{"formula": "Tl2PbThS4", "sg": "P2/m", "xc": "r²SCAN+rVV10", "Vzz at the Pb nucleus [×10²¹ V/m²]": 7.12, "EFG asymmetry parameter η at the Pb site": 0.22, "Vzz at the Th nucleus [×10²¹ V/m²]": 17.9, "EFG asymmetry parameter η at the Th site": 0.58, "unsigned quadrupole coupling constant (QCC) of Th [MHz]": 1346, "highest ν_NQR(Th) [MHz]": 382}
{"formula": "Na2ZnTi3O8", "sg": "R3m", "xc": "DFT-r2SCAN", "Vzz at the Zn nucleus [×10²¹ V/m²]": 18.0, "EFG asymmetry parameter η at the Zn site": 0.00, "unsigned quadrupole coupling constant (QCC) of Zn [MHz]": 53.2, "highest ν_NQR(Zn) [MHz]": 15.9, "Vzz at the Ti nucleus [×10²¹ V/m²]": 4.69, "EFG asymmetry parameter η at the Ti site": 0.27}
{"formula": "Pd8Cu2Se", "sg": "Immm", "xc": "DFT-r2SCAN", "Vzz at the Cu nucleus [×10²¹ V/m²]": 0.53, "EFG asymmetry parameter η at the Cu site": 0.51, "unsigned quadrupole coupling constant (QCC) of Cu [MHz]": 2.80, "highest ν_NQR(Cu) [MHz]": 1.46, "Vzz at the Se nucleus [×10²¹ V/m²]": 8.19, "EFG asymmetry parameter η at the Se site": 0.43}
{"formula": "CuAu5Ge", "sg": "C2/c", "xc": "DFT-r2SCAN", "Vzz at the Cu nucleus [×10²¹ V/m²]": -2.12, "EFG asymmetry parameter η at the Cu site": 0.50, "unsigned quadrupole coupling constant (QCC) of Cu [MHz]": 11.3, "highest ν_NQR(Cu) [MHz]": 5.89, "Vzz at the Ge nucleus [×10²¹ V/m²]": -7.30, "EFG asymmetry parameter η at the Ge site": 0.20}
{"formula": "Rb2PaSi3O9", "sg": "P63/m", "xc": "DFT-r2SCAN", "Vzz at the Rb nucleus [×10²¹ V/m²]": 5.77, "EFG asymmetry parameter η at the Rb site": 0.00, "unsigned quadrupole coupling constant (QCC) of Rb [MHz]": 18.6, "highest ν_NQR(Rb) [MHz]": 9.31, "Vzz at the Si nucleus [×10²¹ V/m²]": 3.12, "EFG asymmetry parameter η at the Si site": 0.92}
{"formula": "LiPdPb", "sg": "P6_3/mmc", "xc": "DFT-r2SCAN", "Vzz at the Li nucleus [×10²¹ V/m²]": 0.03, "Vzz at the Pd nucleus [×10²¹ V/m²]": 3.77, "EFG asymmetry parameter η at the Pd site": 0.00, "unsigned quadrupole coupling constant (QCC) of Pd [MHz]": 60.2, "highest ν_NQR(Pd) [MHz]": 18.0, "Vzz at the Pb nucleus [×10²¹ V/m²]": 28.2}
{"formula": "C4H14N16O2", "sg": "P-1", "xc": "r²SCAN+rVV10", "Vzz at the O nucleus [×10²¹ V/m²]": 25.3, "EFG asymmetry parameter η at the O site": 0.29, "unsigned quadrupole coupling constant (QCC) of O [MHz]": 15.6, "highest ν_NQR(O) [MHz]": 4.62}
{"formula": "Ca2MgPd", "sg": "P4/mmm", "xc": "DFT-r2SCAN", "Vzz at the Ca nucleus [×10²¹ V/m²]": 0.51, "EFG asymmetry parameter η at the Ca site": 0.00, "unsigned quadrupole coupling constant (QCC) of Ca [MHz]": 0.502, "highest ν_NQR(Ca) [MHz]": 0.108, "Vzz at the Mg nucleus [×10²¹ V/m²]": 0.02, "Vzz at the Pd nucleus [×10²¹ V/m²]": -2.37}
{"formula": "Na2TaVSe4", "sg": "P-6m2", "xc": "DFT-r2SCAN", "Vzz at the Na nucleus [×10²¹ V/m²]": -0.70, "EFG asymmetry parameter η at the Na site": 0.03, "unsigned quadrupole coupling constant (QCC) of Na [MHz]": 1.75, "highest ν_NQR(Na) [MHz]": 0.877, "Vzz at the Ta nucleus [×10²¹ V/m²]": -9.95, "EFG asymmetry parameter η at the Ta site": 0.03}
{"formula": "MnIrAl2", "sg": "I4/mmm", "xc": "DFT-r2SCAN", "Vzz at the Mn nucleus [×10²¹ V/m²]": 4.54, "EFG asymmetry parameter η at the Mn site": 0.00, "unsigned quadrupole coupling constant (QCC) of Mn [MHz]": 36.3, "highest ν_NQR(Mn) [MHz]": 10.9, "Vzz at the Al nucleus [×10²¹ V/m²]": -0.48, "EFG asymmetry parameter η at the Al site": 0.00}
{"formula": "Ag2AuZn", "sg": "P4/mmm", "xc": "DFT-r2SCAN", "Vzz at the Ag nucleus [×10²¹ V/m²]": -3.50, "EFG asymmetry parameter η at the Ag site": 0.91, "Vzz at the Zn nucleus [×10²¹ V/m²]": 1.03, "EFG asymmetry parameter η at the Zn site": 0.00, "unsigned quadrupole coupling constant (QCC) of Zn [MHz]": 3.05, "highest ν_NQR(Zn) [MHz]": 0.914}
{"formula": "CeBiOSe2", "sg": "P4/nmm", "xc": "DFT-r2SCAN", "Vzz at the Bi nucleus [×10²¹ V/m²]": -13.9, "EFG asymmetry parameter η at the Bi site": 0.20, "unsigned quadrupole coupling constant (QCC) of Bi [MHz]": 142, "highest ν_NQR(Bi) [MHz]": 23.6, "Vzz at the O nucleus [×10²¹ V/m²]": -0.14, "EFG asymmetry parameter η at the O site": 0.97}